Al$_2$GaInN$_4$ (P3m1, trigonal) | MACE-MPA-0 (machine-learned potential) | volume of the conventional unit cell 97.13 Å³ | number of formula units Z 1
Sr<sub>2</sub>TiRuO<sub>6</sub> (I4/m, tetragonal) | PBEsol | volume of the conventional unit cell 237.0 Å³ | number of formula units Z 2
Rb<sub>4</sub>LiCd<sub>3</sub>F<sub>12</sub> (Im-3m, cubic) | r²SCAN | unit cell volume 648.8 Å³ | number of formula units Z 2
In<sub>2</sub>AsSb (P3m1, trigonal) | PBE | conventional cell volume 130.8 Å³ | number of atoms in the cell 4
BaLa<sub>2</sub>S<sub>4</sub> (I-42d, tetragonal) | HSE06 | unit cell volume (Z = 4) 711.5 Å³ | volume per atom 25.41 Å³
Mg<sub>2</sub>PCl (R-3m, rhombohedral) | r²SCAN | unit cell volume (hexagonal axes) 243.4 Å³ | number of formula units Z 3
Tl<sub>4</sub>SrV<sub>2</sub>O<sub>8</sub> (P2<sub>1</sub>, monoclinic) | r²SCAN+rVV10 | cell volume V 555.0 Å³ | number of formula units Z 2
Cd<sub>5</sub>HgS<sub>6</sub> (Cm, monoclinic) | r²SCAN | unit cell volume 613.7 Å³ | number of atoms in the cell 24
KRbInLiCl<sub>6</sub> (F-43m, cubic) | PBEsol | cell volume V (Z = 4) 1015 Å³
LaBiS<sub>3</sub> (Pnma, orthorhombic) | HSE06+D3 | unit cell volume (20 atoms) 482.0 Å³ | volume per atom 24.10 Å³
SrMg<sub>5</sub>Au<sub>2</sub> (Immm, orthorhombic) | r²SCAN | unit cell volume (Z = 2) 379.4 Å³ | volume per atom 23.71 Å³
KNa<sub>3</sub>Th<sub>2</sub>Te<sub>6</sub> (C2/m, monoclinic) | r²SCAN+rVV10 | cell volume 824.2 Å³ | number of formula units Z 2
SrMgZn2In2 (P-3m1) | HSE06 | volume of the unit cell (6 atoms) 145.6 Å³
BaPbHf<sub>2</sub>O<sub>6</sub> (P4/mmm, tetragonal) | SevenNet-l3i5 (machine-learned potential) | unit-cell volume 146.1 Å³ | number of formula units Z 1
HfZrCSi (P4/mmm, tetragonal) | AM05 | cell volume 62.58 Å³ | number of atoms in the cell 4
Pa<sub>4</sub>Re<sub>7</sub>Ge<sub>6</sub> (Im-3m, cubic) | r²SCAN | volume of the conventional unit cell 596.0 Å³ | number of atoms in the cell 34
Li<sub>3</sub>CuMg<sub>8</sub>In<sub>4</sub>S<sub>16</sub> (Cm, monoclinic) | r²SCAN | cell volume (Z = 2) 1445 Å³
Ba<sub>2</sub>Mg<sub>2</sub>Bi<sub>2</sub>O (P6<sub>3</sub>/mmc, hexagonal) | PET-OMat-S (machine-learned potential) | unit-cell volume 430.4 Å³ | number of formula units Z 2 | volume per atom 30.74 Å³
Ta5Al (Cmmm) | EAM (force field) (remark: doubtful: it relaxed to a cell whose proportions differ from the given one's by over 8%) | unit cell volume (12 atoms) 217.8 Å³ | volume per atom 18.15 Å³
LaYSe<sub>3</sub> (Fdd2, orthorhombic) | HSE06 | cell volume V 2567 Å³ | number of formula units Z 16
LaMg2H7 (P41212) | r²SCAN | volume of the conventional unit cell (40 atoms) 391.6 Å³ | volume per atom 9.790 Å³
zinc-blende boron arsenide | PBE | unit cell volume 111.2 Å³ | number of atoms in the cell 8
Mo<sub>3</sub>Rh (Pm-3n, cubic) | AM05 | cell volume V (8 atoms) 118.8 Å³
Mg2AgAu3Zn10 (Cm) | PET-OMat-S (machine-learned potential) | volume of the unit cell 535.4 Å³ | number of atoms in the cell 32
Ru2B3 (P63/mmc) | r²SCAN | cell volume V (Z = 2) 93.50 Å³
MnP-type PtGe (Pnma) | HSE06 | conventional cell volume (Z = 4) 130.2 Å³
Sc4ZrN5 (Immm) | r²SCAN | volume of the conventional unit cell (20 atoms) 229.8 Å³ | volume per atom 11.49 Å³
KI (Pm-3m) | PBE | unit cell volume (Z = 1) 81.66 Å³
Be2AlB (Cmcm) | r²SCAN | unit cell volume 145.6 Å³ | number of atoms in the cell 16
Ti<sub>8</sub>Mo<sub>4</sub>CN<sub>3</sub> (P-3m1, trigonal) | r²SCAN | conventional cell volume 210.4 Å³ | number of atoms in the cell 16
InGaAsSb (P3m1, trigonal) | r²SCAN | unit cell volume 115.6 Å³ | number of formula units Z 1 | volume per atom 28.90 Å³
YAuO<sub>2</sub> (R-3m, rhombohedral) | r²SCAN | unit-cell volume (hexagonal axes, Z = 3) 198.1 Å³